Simulation summary

Formula  Space group  System  Functional  Result
monoclinic Ba<sub>2</sub>Mn<sub>2</sub>As<sub>2</sub>O  C2/m  -  DFT-r2SCAN  mean on site force constant (Ba) 67 N/m; mean on site force constant (Mn) 121 N/m; mean on site force constant (As) 108 N/m; mean on site force constant (O) 99 N/m
Ca2MnPd3Ge4  P-4m2  -  DFT-r2SCAN  field gradient Vzz (Ca) 0.95 ×10²¹ V/m²; field gradient's asymmetry (Ca) 0.20; quadrupole coupling size (Ca) 0.939 MHz; highest NQR line (Ca) 0.200 MHz; field gradient Vzz (Mn) 1.34 ×10²¹ V/m²; field gradient's asymmetry (Mn) 0.00
tetragonal BaCu<sub>2</sub>O<sub>2</sub>  I4<sub>1</sub>/amd  -  PET-OMAD-S (machine-learned potential)  mean lattice thermal conductivity at 300 K 1.310 W/(m K); lattice thermal conductivity across the c axis at 300 K 1.427 W/(m K); lattice thermal conductivity along the c axis at 300 K 1.077 W/(m K); mean lattice thermal conductivity at 300 K with a single isotope of each element 1.313 W/(m K)
orthorhombic La<sub>2</sub>OSe<sub>2</sub>  Pnma  -  DFT-HSE06  calculated least direct gap 2.56 eV; calculated band gap with spin-orbit coupling 2.53 eV
AcPdI  R-3m  -  DFT-HSE06  calculated band gap 0.57 eV
tetragonal Ca<sub>2</sub>Zn<sub>4</sub>Ga<sub>3</sub>Sn  P-4m2  -  DFT-r2SCAN  resistivity times mean free path along worst axis 18.6 ×10⁻¹⁶ Ω m²
Li3Ta7O19  P63/m  -  DFT-r2SCAN  calculated least direct gap 3.54 eV; calculated band gap with spin-orbit coupling 3.32 eV
orthorhombic CaMg<sub>5</sub>Ga<sub>2</sub>  Immm  -  DFT-PBEsol  density of states within about 0.2 eV of the Fermi level 0.366 states/eV per atom
orthorhombic SrCaAgGa  Amm2  -  DFT-r2SCAN  quadrupole coupling size (Ga) 22.7 MHz; highest NQR line (Ga) 11.6 MHz
FrTlS  Pnma  -  r2SCAN+rVV10 shifted to the HSE06 gap  refractive index at 589 nm (along a) 2.55; refractive index at 589 nm (along b) 2.60; refractive index at 589 nm (along c) 2.55
monoclinic RhIr<sub>2</sub>B<sub>2</sub>  P2<sub>1</sub>/m  -  DFT-r2SCAN  interband ε2 (3 eV) 15; interband ε2 (5 eV) 10
C8H14N4O6P2  P-1  -  DFT-HSE06  calculated least direct gap 4.05 eV; calculated band gap with spin-orbit coupling 4.05 eV
tetragonal PdZnInGa  I4mm  -  DFT-r2SCAN  plasma frequency 7.07 eV; rms Fermi velocity 9.65 ×10⁵ m/s; resistivity times mean free path 10.4 ×10⁻¹⁶ Ω m²; lowest plasma frequency 7.04 eV; highest plasma frequency 7.09 eV; resistivity times mean free path along best axis 10.3 ×10⁻¹⁶ Ω m²
(10-11) hexagonal RbMgCl<sub>3</sub> surface  P6<sub>3</sub>/mmc  terminated by Rb (out of RbCl), with RbCl<sub>3</sub>, RbCl and Mg beneath, from the bulk band edges  r2SCAN+rVV10  surface ionization energy 6.35 eV
rhombohedral YAlH<sub>6</sub>  R-3m  -  DFT-r2SCAN  energy above hull 36 meV/atom; cohesive energy 3.07 eV/atom; density 3.00 g/cm³
monoclinic Ni<sub>2</sub>RhBi<sub>4</sub>  C2/m  -  DFT-r2SCAN  calculated band gap with spin-orbit coupling 0.00 eV